First-principles data

cubic barium tin manganese oxide (Ba<sub>2</sub>SnMnO<sub>6</sub>) [Fm-3m] / PET-OMat-S (machine-learned potential) (remark: not the ground state) / unit cell volume (Z = 4) 545.0 Å³
TiGeAs [P4/nmm] / MACE-MPA-0 (machine-learned potential) / unit cell volume (6 atoms) 99.58 Å³ / volume per atom 16.60 Å³
BiSbSeBr [R-3m] / r²SCAN+rVV10 / cell volume (hexagonal axes) 779.8 Å³ / number of atoms in the cell 24 / volume per atom 32.49 Å³
tetragonal In<sub>4</sub>NPSbAs [I-4] / HSE06 hybrid DFT / unit cell volume (16 atoms) 399.4 Å³
rhombohedral Sc<sub>3</sub>SbSe<sub>2</sub>Te<sub>4</sub> [R3m] / SevenNet-l3i5+D3(BJ) (machine-learned potential) / volume of the conventional unit cell (hexagonal axes) 823.7 Å³ / number of formula units Z 3 / volume per atom 27.46 Å³
orthorhombic CsBr<sub>2</sub>F [Pmmm] / r²SCAN+rVV10 / cell volume (12 atoms) 426.6 Å³
triclinic lutetium molybdenum oxide (LuMoO<sub>4</sub>) [P-1] / r²SCAN0 / cell volume V (12 atoms) 148.8 Å³
orthorhombic La<sub>3</sub>As<sub>2</sub>Se [Immm] / SevenNet-0 (machine-learned potential) / unit cell volume 349.5 Å³ / number of formula units Z 2 / volume per atom 29.12 Å³
hexagonal tantalum niobium carbide (Ta<sub>5</sub>NbC<sub>6</sub>) [P-6] / DFT (PBE) / unit cell volume 147.0 Å³ / number of atoms in the cell 12
orthorhombic potassium bismuth titanium oxide (KBiTi<sub>2</sub>O<sub>6</sub>) [Amm2] / r2SCAN meta-GGA / volume of the unit cell 246.6 Å³ / number of formula units Z 2
cubic IrZnGa<sub>2</sub> intermetallic [Fm-3m] / r2SCAN meta-GGA / unit cell volume 230.6 Å³ / number of formula units Z 4 / volume per atom 14.41 Å³
rhombohedral In<sub>4</sub>GaPSb<sub>4</sub> [R3m] / HISS / unit cell volume (hexagonal axes) 943.7 Å³ / number of formula units Z 3 / volume per atom 31.46 Å³
monoclinic gallium aluminum sulfide (GaAlS<sub>3</sub>) [C2/m] / DFT (PBEsol) / volume of the unit cell 373.0 Å³ / number of atoms in the cell 20
TiAlMo5 [Fmm2] / r2SCAN meta-GGA / cell volume (28 atoms) 436.3 Å³
Mg4CdO5 [R-3m] / HSE06 hybrid DFT / cell volume V (hexagonal axes) 300.6 Å³ / number of atoms in the cell 30
orthorhombic Pt<sub>3</sub>Mg intermetallic [Cmmm] / HSEsol+SOC / cell volume (8 atoms) 118.3 Å³ / volume per atom 14.79 Å³